{"formula": "CdO8SrTc2", "sg": "I-4", "xc": "r²SCAN", "Vzz at the Sr nucleus [×10²¹ V/m²]": 0.119, "EFG asymmetry parameter η at the Sr site": 0.00, "modulus of the strontium nuclear quadrupole coupling e²Qq/h [MHz]": 0.874, "Sr NQR frequency ν_NQR (highest line) [MHz]": 0.146, "Vzz at the Cd nucleus [×10²¹ V/m²]": 0.37, "EFG asymmetry parameter η at the Cd site": 0.00}
{"formula": "ClDyMoO4", "sg": "C2/m", "case": "N-for-O substitution, site 8j at 0.2 0.31 0.15, in the growth that favours it most", "xc": "r²SCAN with HSE06 band edges", "formation energy ΔEf with the Fermi level at the center of the bandgap [eV]": 2.75}
{"formula": "PtSc4Si4", "sg": "C2/m", "xc": "the RPA on formation and cohesion (on r²SCAN's orbitals)", "random-phase-approximation (RPA) formation energy [eV atom⁻¹]": -0.91, "cohesive energy E_coh from ACFDT-RPA [eV atom⁻¹]": 5.27}
{"formula": "SbSeTe", "sg": "C2/m", "xc": "rSCAN", "remark": "doubtful: it includes the strain energy of another functional's geometry", "formation enthalpy [eV atom⁻¹]": -0.15}